[PBEsol, fully quasi-harmonic] rhombohedral ZrNbC2 (R-3m, rhombohedral): PBEsol orientation-averaged coefficient of linear thermal expansion α at room temperature in the full quasiharmonic approximation = 5.8 ppm/K
[DFT (PBE)] CePt5Sb (R-3): formation energy per atom = -0.70 eV atom⁻¹
[DFT (PBE)] rhombohedral YCuO2 (R-3m, rhombohedral), fixed LaCuO2 cell: computed E_gap = 2.21 eV; vs measured: unstrained YCuO2 (phase not stated): optical gap 3.5 eV
[DFT (PBEsol)] cubic zirconium nitride, +3.6% biaxial strain in (001), no Poisson relaxation: ρ_ph(300 K) in the ab plane = 18.55 micro-ohm cm, phonon-limited electrical resistivity ρ_c at room temperature = 13.14 micro-ohm cm, e-ph coupling constant = 0.869, electron mean free path at room temperature = 4.392 nm; vs measured: unstrained ZrN (Fm-3m): electron–phonon coupling constant 0.67; unstrained ZrN (fcc, Fm-3m): resistivity 21 μΩ cm; unstrained ZrN (rock-salt, Fm-3m): resistivity 13.6 μΩ cm (bulk, approximate)